Calculated properties

| formula | space group | method | result |
|---|---|---|---|
| cadmium lead telluride CdPb₂Te₃ | P3̄m1, no. 164 | SevenNet-l3i5 (machine-learned potential) | unit cell volume (Z = 1) 198.6 Å³; volume per atom 33.11 Å³ |
| β-LiAl | Fd3̄m, no. 227 | r2SCAN+D4 | unit cell volume 252.8 Å³; number of atoms in the cell 16 |